- FeCoPd₄Ni₅ (space group No. 8): EAM (force field) cell volume V 277.6 Å³, number of atoms in the cell 22
- BSeS (space group Aea2): r²SCAN cell volume V (24 atoms) 430.3 Å³, volume per atom 17.93 Å³
- AcH₂ (space group No. 225): LDA+SOC cell volume V 194.6 Å³, number of formula units Z 4, volume per atom 16.22 Å³
- SrIr₂GaGe (space group No. 129): r²SCAN cell volume V 187.5 Å³, number of atoms in the cell 10
- Au₂CdGeTe₄ (space group No. 121): OFR2 cell volume V (Z = 2) 494.7 Å³
- CaPt₂GaSi (space group No. 129): r²SCAN cell volume V 179.8 Å³, number of formula units Z 2
- Ni₂Cu₇Zn₃ (space group No. 139): r²SCAN cell volume V 279.8 Å³, number of atoms in the cell 24
- Sr₂NbO₄ (space group No. 139): r²SCAN cell volume V (14 atoms) 204.4 Å³, volume per atom 14.60 Å³
- Gd8Cr7O24 (space group P-1): r²SCAN cell volume V (Z = 1) 443.8 Å³, volume per atom 11.38 Å³
- Sr₂CdBi₂ (space group No. 36): WC cell volume V (20 atoms) 673.7 Å³
- AgSbP₂Se₆ (space group No. 163): r²SCAN cell volume V 538.2 Å³, number of atoms in the cell 20
- Pt₄Ag (space group No. 87): MACE-MPA-0 (machine-learned potential) cell volume V (10 atoms) 158.9 Å³
- BiInSe₃ (space group No. 160): r²SCAN cell volume V (hexagonal axes, Z = 3) 424.9 Å³
- Ba₂SrMg₂Bi₄ (space group No. 12): PET-OMAD-S (machine-learned potential) cell volume V (Z = 2) 619.6 Å³
- WNi₃ (space group No. 194): r²SCAN cell volume V 92.99 Å³, number of formula units Z 2, volume per atom 11.62 Å³
- La₂O₂Te (space group No. 139): rev-vdW-DF2 cell volume V (10 atoms) 220.6 Å³
- TiWO5 (space group P4/nmm): r²SCAN+rVV10 cell volume V (Z = 2) 188.0 Å³
- BaSrSbO3N (space group Imm2): r²SCAN cell volume V 216.0 Å³, number of atoms in the cell 14
- SrBeSbH (space group No. 156): r²SCAN cell volume V (4 atoms) 76.69 Å³, volume per atom 19.17 Å³
- Sc₂SnGe (space group No. 12): r²SCAN cell volume V 332.5 Å³, number of formula units Z 4
- Pd₄Cu₃Ge (space group No. 139): MACE-MPA-0 (machine-learned potential) cell volume V (16 atoms) 223.4 Å³
- CuGaF₄ (space group No. 166): GGA-PBE cell volume V (hexagonal axes, Z = 3) 208.9 Å³
- HgZn₂Se₂Te (space group No. 156): Stillinger-Weber (force field) cell volume V 157.4 Å³, number of atoms in the cell 6
- Ba₃GeTe₄ (space group No. 221): MACE-MPA-0 (machine-learned potential) cell volume V 325.5 Å³, number of formula units Z 1